Simulation summary

| Compound | Symmetry | Theory | Result |
|---|---|---|---|
| MgSbTe2Br | C2/m | r2SCAN | unit cell volume (20 atoms) 646.2 Å³; volume per atom 32.31 Å³ |
| LiYSTe | P3m1 | PET-MAD-S 1.6 (machine-learned potential) | unit cell volume 106.6 Å³; number of atoms in the cell 4 |